DFT results

RuTaSi (#63)
functional: PBEsol
lowest optical phonon at the zone centre (negative if imaginary): 80.65 cm⁻¹

MgWS4 (P2/c), -3% biaxial strain in the (100) plane
functional: r2SCAN
lowest optical phonon at the zone centre (negative if imaginary): 44.79 cm⁻¹

MgHfF6 (C2/m), on the lattice of MgTiF6
functional: PBEsol
lowest optical phonon at the zone centre (negative if imaginary): -58.33 cm⁻¹
mean electronic relative permittivity: 2.104
long-wavelength refractive index (mean over directions): 1.451

ordered Ti0.125Zr0.875 (#71)
functional: MACE-MPA-0 (machine-learned potential)
lowest optical phonon at the zone centre (negative if imaginary): 45.10 cm⁻¹